Within r²SCANh, MnGa4 (space group No. 229) is found to have a volume of the unit cell of 175.4 Å³ and a number of formula units Z of 2. Ba2ZrHfO6 (space group P4/mmm) was studied in GGA-PBE, where its volume of the conventional unit cell (10 atoms) equals 150.2 Å³. MgAl (space group No. 51) was studied in AM05, where its volume of the unit cell (4 atoms) equals 75.37 Å³ and its volume per atom equals 18.84 Å³. Si3GeC2 (space group No. 4) was studied in GGA-PBEsol, where its unit cell volume equals 171.1 Å³, its number of atoms in the cell equals 12 and its volume per atom equals 14.26 Å³. Within PET-MAD-S 1.6 (machine-learned potential), calcium hexafluorotitanate (CaTiF6) (space group No. 166) is found to have a volume of the conventional unit cell (hexagonal axes, Z = 3) of 287.2 Å³. KFe2GeAs (space group I4mm) was studied in r²SCAN, where its unit cell volume equals 218.4 Å³, its number of formula units Z equals 2 and its volume per atom equals 21.84 Å³. Within HSE, Ta4W4TiRu (space group No. 2) is found to have a unit cell volume (10 atoms) of 163.7 Å³. Within SevenNet-l3i5 (machine-learned potential), lanthanum niobate (LaNbO4) (space group No. 88) is found to have a unit cell volume (Z = 4) of 348.6 Å³.